Mo6Se2Te6Th [R-3, no. 148]; r2SCAN+rVV10; volume: 23.8 Å³/atom
Ba2NiO6Ta [Fm-3m, no. 225]; r2SCAN+U; reflectance (450 nm): 8 %; reflectance (550 nm): 5 %; reflectance (633 nm): 1 %; reflectance (650 nm): 1 %
C18H18O4S2 [C2, no. 5]; r2SCAN+rVV10; energy above hull: 179 meV/atom; cohesive energy: 4.93 eV/atom; density: 1.50 g/cm³
Al3As2InP2 [Pmm2, no. 25], same cell size and shape as GaAl3P2As2; LAK; calculated smallest direct gap: 1.935 eV
(001) Al4CsLiSb2Te4 surface [I-4m2, no. 119]; band alignment in G0W0 (on r2SCAN's bands); surface ionisation energy by G0W0: 2.69 eV; surface electron affinity by G0W0: 0.40 eV
CIrMgRh2 [P4/mmm, no. 123]; DFT (r2SCAN); bulk modulus: 232 GPa
Cu3Ir3S8 [R-3m, no. 166]; DFT (r2SCAN); elastic constant (C11): 187 GPa; elastic constant (C12): 91.3 GPa; elastic constant (C13): 81.6 GPa; elastic constant (C33): 155 GPa; elastic constant (C44): 29.0 GPa; elastic constant (C14): 5.2 GPa
Lu2O7Zr2 [C2/m, no. 12], conduction electrons; r2SCAN + SOC; Seebeck coefficient at 300 K (doping 1e+18 per cm³): -405 μV/K; Seebeck coefficient at 300 K (doping 1e+19 per cm³): -215 μV/K; Seebeck coefficient at 300 K (doping 1e+20 per cm³): -70 μV/K